Calculated properties

Formula  Space group  Method  Remark  ΔH_mix relative to CaTe (P63/mmc) and ZnTe (P63/mmc) [meV/atom]
CaZnTe2  P-31m  r²SCAN  doubtful: the cell and its end members may not have kept one structure  87.20